## LaCuSb₂ (P4/nmm)
r2SCAN+rVV10 results
smallest principal plasma frequency: 1.52 eV
maximum plasma frequency over all directions: 5.84 eV
root mean square Fermi velocity: 7.91 10⁵ m/s
ρ_0λ: 21.0 10⁻¹⁶ Ω m²
product of bulk resistivity and mean free path along the most favourable axis: 15.2 10⁻¹⁶ Ω m²
resistivity scaling figure of merit ρ_0 × λ (worst axis): 90.4 10⁻¹⁶ Ω m²